Ag8Ga7InO16(-111) slab [P1] by DFT (r2SCAN) (remark: may be polar) => specific surface energy 0.9 J m-2
CuSc2Se(010) slab [Cmcm], 10.5 Å slab by hybrid DFT (HSE06) (remark: doubtful: it includes the strain energy of another functional's geometry) => specific surface energy 0.3 J m-2
C3H4KN3OS3(011) slab [P-1], H (out of HN) termination above S (out of HS), H (out of HS), N (out of HN) and C by r²SCAN+rVV10 => specific surface energy 0.2 J m-2
ordered W0.5Mo0.5(100) slab [P4/nmm], WMo termination above WMo by DFT (r2SCAN) => specific surface energy 3.3 J m-2